Calculations on Cs4TlNp3O12 in I4/mmm, #139 with r2SCAN+U yield a formation energy of -2.5 eV per atom.
With r2SCAN, we obtain for Y2PtSi in P21/m, #11 a formation energy of -1.1 eV per atom.
With r2SCAN, we obtain for Ni5SiB in P4/mmm, #123 a formation energy of -0.3 eV per atom.
With r2SCAN, we obtain for La2Pd4AgGa3 in P-4m2, #115 a formation energy of -0.8 eV per atom.
With RPBE, we obtain for Na2ZnGe2S6 in Cc, #9 (remark: it relaxed far from the starting structure) a formation energy of -0.7 eV per atom.
With r2SCAN, we obtain for K2Sn2Si2O7 in P-3m1, #164 a formation energy of -2.4 eV per atom.
With r2SCAN, we obtain for Mg3Cd2Se5 in R-3m a formation energy of -1.1 eV per atom.
Calculations on Sr4ZnAu in P4/mmm, #123 with LDA yield a formation energy of -0.2 eV per atom.